Within r2SCAN+rVV10 shifted to the HSE06 gap, BS (P-3m1) is found to have a zero-frequency electronic refractive index of 2.39, a high-frequency dielectric constant of 5.72, a n(589 nm) of 2.46, a double refraction at long wavelengths of 0.384, a Δn(589 nm) of 0.421 and an Abbe number (ν$_{d}$) of 27.
Within r2SCAN+U, Zn$_{2}$Fe$_{3}$VO$_{8}$ (C2/m) is found to have a square root of the a-axis mean-square displacement of V at 298 K of 0.059 Å, a √⟨u_b²⟩ of V at 298 K of 0.068 Å, a √⟨u_c²⟩ of V at 298 K of 0.061 Å, a square root of the a-axis mean-square displacement of O at 298 K of 0.072 Å, a √⟨u_b²⟩ of O at 298 K of 0.071 Å and a √⟨u_c²⟩ of O at 298 K of 0.071 Å.
Within r2SCAN+rVV10, copper disulfide (100) covered by PtSb(10$\bar{1}$0), fit 2 is found to have an ideal work of separation of 0.719 J/m², a smallest cross-interface atomic separation of 2.59 Å and a work function difference (PtSb minus CuS$_{2}$) of -0.607 eV.
RbNiScF$_{6}$ (Imma) was studied in hybrid DFT (HSE06), where its computed band-gap energy equals 6.11 eV.
Cs$_{2}$MnO$_{4}$ (Cc) was studied in r2SCAN+U, where its distance to the convex hull equals 33 meV per atom and its D$_{calc}$ equals 4.26 g/cm³.
The (0001) surface of Ta10Ge6Si (P-31m) was studied in DFT (r2SCAN), where its surface energy per unit area equals 1.90 J/m².
Sr$_{2}$BiSbO$_{6}$ (R$\bar{3}$) was studied in vdW-DF, where its E$_{form}$ equals -2.16 eV/atom.
Within DFT (r2SCAN), SrYPt$_{2}$Ga$_{2}$ (P$\bar{3}$m1) (remark: metallic, and in good metals electrons carry most of the heat) is found to have a ratio of bulk to shear moduli (K/G) of 2.88, a v$_{l}$ of 3.69 km/s, a shear-wave speed c$_{s}$ of 1.80 km/s, a Debye-averaged speed of sound of 2.02 km/s, a T$_{D}$ of 215 K and a minimum lattice thermal conductivity of 0.52 W/m-K.
Within DFT (r2SCAN), Sm$_{2}$Pd$_{2}$In (P4/mbm) is found to have an average atomic basin volume of samarium from Bader analysis of 18.9 Å^3, an average atomic basin volume of palladium from Bader analysis of 24.3 Å^3 and an average atomic basin volume of indium from Bader analysis of 28.0 Å^3.
K2Au2SnS4 (P-1) was studied in r2SCAN+rVV10, where its splitting of the top two valence bands equals 0.22 eV.
Pd$_{2}$PtTe$_{2}$ (Ibam) was studied in DFT (r2SCAN), where its principal EFG component V$_{zz}$ at the Pd site equals -1.97 ×10²¹ V/m², its EFG asymmetry parameter η at the Pd site equals 0.50, its magnitude of the Pd quadrupole coupling constant equals 31.4 MHz, its highest ν$_{NQR}$(Pd) equals 9.02 MHz and its principal EFG component V$_{zz}$ at the Te site equals -14.7 ×10²¹ V/m².
Within DFT-LDA, Pb$_{3}$Ni$_{2}$O$_{5}$ (Cmmm) is found to have an electronic density of states near the Fermi level (within about 0.2 eV) of 0.724 states/eV per atom and a maximum spin magnetic moment on a single atom of 0.004 μ_B.
Sc2Fe3Co (R-3m) was studied in r2SCAN + spin-orbit coupling, where its m$_{orb}$(Sc) for M ∥ a equals -0.004 μ_B and its m$_{orb}$(Co) for M ∥ a equals 0.059 μ_B.
RaMnAm$_{2}$S$_{5}$ (I4/mcm) was studied in DFT (r2SCAN), where its volume equals 23.9 Å³/atom.
Within r2SCAN+rVV10, Au3Bi5Sb (P31m) is found to have a N_5d(E$_{F}$) of Au in states/(eV·Au atom) of 0.098, a N_6s(E$_{F}$) of Bi in states/(eV·Bi atom) of 0.030, a N_6p(E$_{F}$) of Bi in states/(eV·Bi atom) of 0.58, a N_5s(E$_{F}$) of Sb in states/(eV·Sb atom) of 0.039 and a N_5p(E$_{F}$) of Sb in states/(eV·Sb atom) of 0.57.
Within r2SCAN+rVV10, Ba3TiBi3 (Cmce) is found to have an electronic DOS at the Fermi energy of 0.38 per eV per atom.